formula, space group, functional, result
RbPtO6I, P312, DFT (LDA), unit-cell volume 142.7 Å³; number of formula units Z 1
CsMgBr3, Pm-3m, r²SCAN+rVV10, unit cell volume 152.8 Å³; number of atoms in the cell 5
Ni2F5, C2/c, r²SCAN+U, unit cell volume (28 atoms) 320.0 Å³
Nb2In, I4/mmm, DFT-r2SCAN, volume of the unit cell (Z = 2) 116.1 Å³
LaYSn6, Fm-3m, DFT-r2SCAN, unit-cell volume 857.6 Å³; number of formula units Z 4; volume per atom 26.80 Å³
Pb5Zr3Ti2O15, R3m, DFT-r2SCAN, unit cell volume (hexagonal axes) 1036 Å³; number of atoms in the cell 75
Ti2CN, Imm2, PET-OMat-S (machine-learned potential), unit cell volume (Z = 2) 82.20 Å³
GdPrIr2Al4, Immm, PBE+U, cell volume V 660.2 Å³; number of atoms in the cell 32
LiHgBi, Cmcm, rev-vdW-DF2, unit cell volume 282.8 Å³; number of atoms in the cell 12; volume per atom 23.56 Å³
SrZrO2Te, P4mm, WC, conventional cell volume 104.7 Å³; number of atoms in the cell 5
Zn3GeAs2Se2, P-4m2, r²SCAN+rVV10, cell volume V 178.9 Å³; number of atoms in the cell 8
MgCdSnGeO6, R3, PET-OMat-S (machine-learned potential), unit cell volume (hexagonal axes) 342.4 Å³; number of formula units Z 3
Ni5Ag3, Cmmm, DFT-r2SCAN, volume of the unit cell (16 atoms) 207.8 Å³
Ti2Si, P63/mmc, DFT-HSE06, volume of the unit cell (Z = 2) 88.87 Å³
TiCr2Co9, P4/mmm, DFT-PBEsol, volume of the unit cell (Z = 1) 124.8 Å³; volume per atom 10.40 Å³
WFe2Co3Al4, R-3m, DFT-r2SCAN, "volume of the unit cell (hexagonal axes, 30 atoms) 357.3 Å³"
NaBaP, P-62m, r²SCAN+rVV10, volume of the unit cell (Z = 3) 252.5 Å³
SrMnV2O7, P2_1, PBE+U, conventional cell volume 322.1 Å³; number of formula units Z 2
rocksalt BaO, -, DFT-PBE, cell volume 177.0 Å³; number of formula units Z 4
LiTaO3, Cmcm, SevenNet-l3i5 (machine-learned potential), volume of the unit cell (20 atoms) 293.1 Å³
WSb2, I4/mcm, DFT-r2SCAN, unit-cell volume 251.6 Å³; number of formula units Z 4
TiNb5, Cmmm, DFT-HSE06, unit cell volume 212.2 Å³; number of formula units Z 2; volume per atom 17.69 Å³
rutile NbO2, -, DFT-PBEsol, unit cell volume (6 atoms) 69.89 Å³
CuMgF4, P2_1/c, DFT-r2SCAN, cell volume V (12 atoms) 133.2 Å³
As, P-3m1, r²SCAN+rVV10, volume of the unit cell 50.50 Å³; number of atoms in the cell 2
CdHgTe2, P3m1, RPBE, unit cell volume 153.4 Å³; number of formula units Z 1; volume per atom 38.36 Å³
ThRhGe3, I4mm, DFT-r2SCAN, unit cell volume 194.0 Å³; number of formula units Z 2; volume per atom 19.40 Å³
Li4W3O8, R3m, DFT-PBEsol, conventional cell volume (hexagonal axes) 423.0 Å³; number of formula units Z 3; volume per atom 9.400 Å³
Mn2Ni4Al2H, P4mm, DFT-r2SCAN, unit-cell volume (9 atoms) 98.01 Å³
Mg3BeC2, Pn-3m, SG4, cell volume V 140.6 Å³; number of atoms in the cell 12
CdBe2S2Se, Imm2, DFT-PBEsol, cell volume V (12 atoms) 214.6 Å³
Ga3Al4, R-3m, DFT-r2SCAN, volume of the unit cell (hexagonal axes) 700.1 Å³; number of formula units Z 6; volume per atom 16.67 Å³